First-principles data

When La4PdAg3 [#123] is calculated with r2SCAN+D3(BJ)-ATM+SOC, the average DOS within approximately ±0.4 eV of the Fermi level is 0.914 states/eV per atom.
We ran r²SCAN on Sr4In2N [#141] and found that its average DOS within approximately ±0.4 eV of the Fermi level is 0.410 states/eV per atom.